V4SiAs2 [I4/mcm] by r2SCAN => mean Bader charge (V) 0.88 e, mean Bader charge (Si) -1.19 e, mean Bader charge (As) -1.18 e
calcium zinc scandium sulfide Ca3ZnSc3S8 [R-3m] by r2SCAN => mean Bader charge (Ca) 1.49 e, mean Bader charge (Zn) 1.03 e, mean Bader charge (Sc) 1.83 e, mean Bader charge (S) -1.37 e
manganese monosilicide (MnSi) [P21/c] by r2SCAN => mean Bader charge (Mn) 0.16 e, mean Bader charge (Si) -0.16 e
rubidium potassium cadmium hydride Rb3KCd2H8 [P-3m1] by r2SCAN => mean Bader charge (Rb) 0.82 e, mean Bader charge (K) 0.78 e, mean Bader charge (Cd) 0.53 e, mean Bader charge (H) -0.54 e
nickel manganese sulfide Ni2MnS4 [Imma] by r2SCAN => mean Bader charge (Ni) 0.71 e, mean Bader charge (Mn) 1.32 e, mean Bader charge (S) -0.68 e
SrCaMgZn [P4mm] by r2SCAN => mean Bader charge (Sr) 1.18 e, mean Bader charge (Ca) 1.24 e, mean Bader charge (Mg) -0.91 e, mean Bader charge (Zn) -1.51 e
PaRb3Ge2Te6 [C2/m] by r2SCAN+rVV10 => mean Bader charge (Rb) 0.77 e, mean Bader charge (Pa) 1.90 e, mean Bader charge (Ge) 0.55 e, mean Bader charge (Te) -0.88 e
manganese chromium titanium telluride Mn2CrTiTe6 [R3] by r2SCAN+rVV10 => mean Bader charge (Mn) 0.95 e, mean Bader charge (Cr) 0.98 e, mean Bader charge (Ti) 1.45 e, mean Bader charge (Te) -0.72 e
C9H17B9FeO2 [P-1] by r2SCAN+rVV10 => mean Bader charge (Fe) 0.88 e, mean Bader charge (H) -0.30 e, mean Bader charge (B) 0.86 e, mean Bader charge (C) -0.12 e, mean Bader charge (O) -1.19 e
Nb2VIr intermetallic [Ama2] by r2SCAN => mean Bader charge (Nb) 0.76 e, mean Bader charge (V) 0.80 e, mean Bader charge (Ir) -2.31 e
Zr2PtZn16 [R3m] by r2SCAN => mean Bader charge (Zr) 1.49 e, mean Bader charge (Pt) -1.22 e, mean Bader charge (Zn) -0.11 e
V2Cr8Fe [C2/m] by r2SCAN => mean Bader charge (V) 0.41 e, mean Bader charge (Cr) -0.04 e, mean Bader charge (Fe) -0.51 e
titanium niobium telluride TiNbTe4 [C2/m] by r2SCAN+rVV10 => mean Bader charge (Ti) 1.45 e, mean Bader charge (Nb) 1.27 e, mean Bader charge (Te) -0.68 e
barium palladium bismuth antimonide Ba2Pd4Bi3Sb [P-4m2] by r2SCAN+rVV10 => mean Bader charge (Ba) 1.29 e, mean Bader charge (Pd) -0.61 e, mean Bader charge (Bi) -0.01 e, mean Bader charge (Sb) -0.12 e
Sr2Au15In2 intermetallic [R-3m] by r2SCAN => mean Bader charge (Sr) 1.51 e, mean Bader charge (Au) -0.27 e, mean Bader charge (In) 0.54 e
cesium yttrium neptunium sulfide Cs4YNp3S8 [R-3m] by r2SCAN+rVV10 => mean Bader charge (Cs) 0.78 e, mean Bader charge (Y) 2.03 e, mean Bader charge (Np) 1.88 e, mean Bader charge (S) -1.35 e